La₅Pb₃As [P6₃/mcm, No. 193] was studied in DFT (r2SCAN), where its Im ε_inter at ħω = 3 eV equals 12 and its Im ε_inter at ħω = 5 eV equals 8.2.

Within DFT (r2SCAN), TiRhIr₄ [Cmmm, No. 65] is found to have an Im ε_inter at ħω = 3 eV of 27 and an Im ε_inter at ħω = 5 eV of 7.6.

Within DFT (r2SCAN), Y₂Cu₂Al₃ [C2/m, No. 12] is found to have an Im ε_inter at ħω = 0.5 eV of 51, an Im ε_inter at ħω = 0.75 eV of 48, an Im ε_inter at ħω = 1 eV of 40, an Im ε_inter at ħω = 1.25 eV of 38, an Im ε_inter at ħω = 1.5 eV of 26 and an Im ε_inter at ħω = 2 eV of 20.

Within DFT (r2SCAN), TaNiPd₂ [I4/mmm, No. 139] is found to have an Im ε_inter at ħω = 3 eV of 28 and an Im ε_inter at ħω = 5 eV of 9.0.

Within DFT (r2SCAN), RhPtGa₂ [P4/mmm, No. 123] is found to have an Im ε_inter at ħω = 0.5 eV of 24, an Im ε_inter at ħω = 0.75 eV of 15, an Im ε_inter at ħω = 1 eV of 21, an Im ε_inter at ħω = 1.25 eV of 15, an Im ε_inter at ħω = 1.5 eV of 13 and an Im ε_inter at ħω = 2 eV of 12.

Sc₃PdC₄ [Immm, No. 71] was studied in DFT (r2SCAN), where its Im ε_inter at ħω = 3 eV equals 7.8 and its Im ε_inter at ħω = 5 eV equals 7.8.

Ca₂Zn₅Al₃ [Ibam, No. 72] was studied in DFT (r2SCAN), where its Im ε_inter at ħω = 0.5 eV equals 51, its Im ε_inter at ħω = 0.75 eV equals 26, its Im ε_inter at ħω = 1 eV equals 19, its Im ε_inter at ħω = 1.25 eV equals 16, its Im ε_inter at ħω = 1.5 eV equals 18 and its Im ε_inter at ħω = 2 eV equals 14.

Within DFT (r2SCAN), Hf₅NiSb₃ [P6₃/mcm, No. 193] is found to have an Im ε_inter at ħω = 0.5 eV of 58, an Im ε_inter at ħω = 0.75 eV of 51, an Im ε_inter at ħω = 1 eV of 34, an Im ε_inter at ħω = 1.25 eV of 26, an Im ε_inter at ħω = 1.5 eV of 23 and an Im ε_inter at ħω = 2 eV of 21.

ErSi2 [P6/mmm] was studied in DFT (r2SCAN), where its Im ε_inter at ħω = 0.5 eV equals 24, its Im ε_inter at ħω = 0.75 eV equals 24, its Im ε_inter at ħω = 1 eV equals 32, its Im ε_inter at ħω = 1.25 eV equals 37, its Im ε_inter at ħω = 1.5 eV equals 41 and its Im ε_inter at ħω = 2 eV equals 24.

Within DFT (r2SCAN), LaRh₂Al₃ [P6/mmm, No. 191] is found to have an Im ε_inter at ħω = 0.5 eV of 100, an Im ε_inter at ħω = 0.75 eV of 54, an Im ε_inter at ħω = 1 eV of 30, an Im ε_inter at ħω = 1.25 eV of 17, an Im ε_inter at ħω = 1.5 eV of 12 and an Im ε_inter at ħω = 2 eV of 10.

Within DFT (r2SCAN), LiPt₂CdH [P4/mmm, No. 123] is found to have an Im ε_inter at ħω = 3 eV of 9.8 and an Im ε_inter at ħω = 5 eV of 6.5.

Ni₄Ir₂GaSi [P4̄m2, No. 115] was studied in DFT (r2SCAN), where its Im ε_inter at ħω = 3 eV equals 13 and its Im ε_inter at ħω = 5 eV equals 6.8.